V₃AsN [Cmcm, no. 63] by PBEsol+DMFT → Sommerfeld parameter γ 12.905 mJ/(mol K²)
Mn2CoAl2B2 [Cmmm] by PBEsol+DMFT → Sommerfeld parameter γ 23.982 mJ/(mol K²)
In₃TiSn₂O₆ [C2/m, no. 12], C2/m configuration, 67% heteroatomic pairs by PBEsol+DMFT → Sommerfeld parameter γ 31.58 mJ/(mol K²)
TaMnNi2 [P4/mmm] by PBEsol+DMFT → Sommerfeld parameter γ 43.72 mJ/(mol K²)